Calculations on Ru2VO5 (I41/amd, #141) with r2SCAN+U yield a unit cell volume (32 atoms) of 394.2 Å³ and a volume per atom of 12.32 Å³. With PET-OMat-S+D3(BJ) (machine-learned potential), we obtain for BeP (C2/m) a volume of the conventional unit cell of 113.7 Å³ and a number of atoms in the cell of 8. Calculations on HfTaV2C4 (C2/m) with DFT-PBEsol yield a cell volume (Z = 2) of 162.5 Å³. Calculations on Sc3Zr (Pmmn, #59) with DFT (LDA) yield a volume of the unit cell of 177.1 Å³, a number of formula units Z of 2 and a volume per atom of 22.14 Å³. Calculations on CsLiTe2 (P63/mmc, #194) with DFT-PBEsol yield a cell volume V of 311.6 Å³, a number of formula units Z of 2 and a volume per atom of 38.95 Å³. With PBE+U, we obtain for Ca4Mn3O10 (I4/mmm, #139) a volume of the conventional unit cell of 384.5 Å³ and a number of formula units Z of 2. Calculations on MgCdZnS3 (R3m, #160) with r2SCAN+rVV10 yield a unit cell volume (hexagonal axes, 18 atoms) of 400.5 Å³ and a volume per atom of 22.25 Å³. Calculations on Li3Pd2Be13 (P-6m2) with DFT-r2SCAN yield a cell volume of 173.0 Å³ and a number of atoms in the cell of 18. With DFT-PBEsol, we obtain for Ca3Sc3Sn2TaO14 (P321, #150) a cell volume (Z = 1) of 318.3 Å³ and a volume per atom of 13.84 Å³. With r2SCAN+D4, we obtain for ordered In0.8Al0.2Sb0.6P0.4 (Cm, #8) a volume of the conventional unit cell of 591.6 Å³, a number of atoms in the cell of 20 and a volume per atom of 29.58 Å³. Calculations on Ba3NbFe2S9 (P-3m1, #164) with DFT-PBEsol yield a volume of the unit cell (15 atoms) of 310.6 Å³. With DFT-PBEsol, we obtain for YMgSi4N7 (P63, #173) a cell volume V of 290.7 Å³ and a number of formula units Z of 2. With DFT-r2SCAN, we obtain for aluminium arsenate (AlAsO4) (Cmmm, #65) a unit cell volume (Z = 2) of 107.4 Å³. Calculations on Cr2MoVN4 (P-6m2, #187) with MACE-MPA-0 (machine-learned potential) yield a cell volume (Z = 1) of 71.58 Å³ and a volume per atom of 8.948 Å³. With DFT-PBEsol, we obtain for Al7GaN4P4 (Pm) a unit cell volume (16 atoms) of 238.8 Å³. With PET-MAD-S 1.6 (machine-learned potential), we obtain for ordered Sn3.5Ge2.5C (Cm, #8) a volume of the unit cell (28 atoms) of 689.4 Å³ and a volume per atom of 24.62 Å³.